Cs3ScTa2O8 [P-3m1] by r2SCAN meta-GGA => electron effective mass 1.40 m_0
monoclinic lead oxide (Pb3O4) [P21/c, monoclinic] by DFT-LDA => lowest ω_opt(Γ) (< 0 if imaginary) 51.50 cm⁻¹
LaGaO3–Y0.5Bi0.5ScO3 heterointerface, pseudomorphic on Y0.5Bi0.5ScO3(001) by a dielectric-dependent hybrid+SOC (remark: this method failed a lab check: barrier for electrons) => CBO (Y0.5Bi0.5ScO3 − LaGaO3) -0.383 eV
tetragonal NbNi14Sn intermetallic [P4/mmm, tetragonal] by r2SCAN meta-GGA => DOS at EF 0.87 per eV per atom
rhombohedral CaPd4InSn2 intermetallic [R-3m, rhombohedral] by r2SCAN meta-GGA => hyperbolic spectral bandwidth Δ(ħω) 0.00 eV, ⟨ε2^inter⟩ (800–2500 nm) 21
La2AgAu [Pmc21] by r2SCAN meta-GGA => worst-axis ρ0λ 32.7 ×10⁻¹⁶ Ω m²
Au(100) (Fm-3m) contact to Na2PtO2(010) (Immm), fit 2 by r2SCAN+rVV10 with HSE06 band edges (remark: this method failed a lab check: a barrier's change between two metals on one substrate) => n-SBH 2.20 eV, p-SBH 0.989 eV
AuTlBr4 [C2/m] by MN12-SX => computed E_LUMO − E_HOMO 1.769 eV
orthorhombic PtSbS [Pca21, orthorhombic] by r2SCAN meta-GGA => unscreened plasma energy of the conduction electrons 2.33 eV, lowest bare plasma energy over all polarisations 1.67 eV, lowest bulk plasmon energy 18.39 eV, total solar absorptance of an opaque surface 54 %, visible light transmission (VLT) through a 10 nm film 32 %, hyperbolic spectral bandwidth Δ(ħω) 0.16 eV
orthorhombic Hf2Sn intermetallic [Cmmm, orthorhombic], +1% biaxial strain in the (100) plane by HSE06 hybrid DFT (remark: without LO-TO splitting) => highest phonon wavenumber at q = 0 (without LO–TO splitting) 173 cm⁻¹
IrSb3(110) (Im-3) covered by Y2C(0001) (R-3m) by r2SCAN+rVV10 => d_min (film–substrate) 2.65 angstrom
tetragonal Pt4NiAg intermetallic [P4/mmm, tetragonal] by MACE-MPA-0 (machine-learned potential) => Voigt–Reuss–Hill shear modulus 64.89 GPa, Young's modulus (Voigt–Reuss–Hill average) 175.6 GPa, elastic stiffness constant C11 337.6 GPa, elastic stiffness constant C12 110.2 GPa, elastic stiffness constant C13 162.6 GPa, elastic stiffness constant C33 250.1 GPa